DFT results

AsLiPb in P42/mmc, tetragonal | PBEsol | conventional cell volume (6 atoms): 163.3 Å³ | volume per atom: 27.22 Å³
VTeO4F in P21 | r²SCAN+rVV10 | conventional cell volume (Z = 2): 188.2 Å³
CrMnCoGe in F-43m | r²SCAN | conventional cell volume: 202.4 Å³ | number of atoms in the cell: 16
HfNb2Si2 in P4/mbm, tetragonal | r²SCAN+SOC | conventional cell volume (10 atoms): 163.9 Å³
Tl2ZrBr5I in I4mm | PET-MAD-S 1.6 (machine-learned potential) | conventional cell volume: 640.6 Å³ | number of atoms in the cell: 18 | volume per atom: 35.59 Å³
AsNa3S4 in Pmn21, orthorhombic | r²SCAN | conventional cell volume (16 atoms): 432.6 Å³
Ta2VCN2 in Amm2 | PBEsol | conventional cell volume: 130.8 Å³ | number of atoms in the cell: 12 | volume per atom: 10.90 Å³
Mg8Pd2Zn in C2/m, monoclinic | r²SCAN | conventional cell volume (Z = 2): 418.9 Å³ | volume per atom: 19.04 Å³
Hg2SeTe in R3m, rhombohedral | LDA | conventional cell volume (hexagonal axes): 372.0 Å³ | number of atoms in the cell: 12
Pt4Rb3Tl4 in I-43m, cubic | r²SCAN+rVV10 | conventional cell volume (Z = 2): 600.2 Å³
ScCu3In2O6 in C2/m | PET-MAD-S 1.6 (machine-learned potential) | conventional cell volume: 320.5 Å³ | number of formula units Z: 2
Co4Cu7Si in P-43m, cubic | MACE-MPA-0 (machine-learned potential) | conventional cell volume: 169.9 Å³ | number of formula units Z: 1
CN2Ta3 in Amm2, orthorhombic | PET-OMAD-S (machine-learned potential) | conventional cell volume (Z = 2): 137.6 Å³
NY5 in C2/m, monoclinic | vdW-DF3-opt2 | conventional cell volume (Z = 2): 309.7 Å³
O3Se in Ama2, orthorhombic | rev-vdW-DF2 | conventional cell volume (Z = 4): 238.1 Å³
CGe3 in P-4m2, tetragonal | GFN1-xTB (tight binding) | conventional cell volume: 73.10 Å³ | number of atoms in the cell: 4 | volume per atom: 18.27 Å³
Cl2NpRb2S2 in I4/mmm, tetragonal | r²SCAN+rVV10 | conventional cell volume: 452.9 Å³ | number of formula units Z: 2 | volume per atom: 32.35 Å³
CeCo2P4 in I4/mmm | r²SCAN | conventional cell volume (Z = 2): 225.1 Å³
NbP in I41md, tetragonal | PBEsol | conventional cell volume (Z = 4): 124.3 Å³
Co7PtSi4 in Pmm2, orthorhombic | SevenNet-0 (machine-learned potential) | conventional cell volume: 135.7 Å³ | number of formula units Z: 1 | volume per atom: 11.31 Å³
CoSi8Ti3 in Pm-3m, cubic | PBE | conventional cell volume: 199.2 Å³ | number of atoms in the cell: 12
AgPdSc2 in Fm-3m, cubic | r²SCAN-L | conventional cell volume: 304.3 Å³ | number of formula units Z: 4
GeO8Si2Sn in Pmmm, orthorhombic | revPBE+D3(BJ) | conventional cell volume: 112.8 Å³ | number of atoms in the cell: 12
As2CsK5 in P3m1, trigonal | r²SCAN | conventional cell volume (8 atoms): 313.5 Å³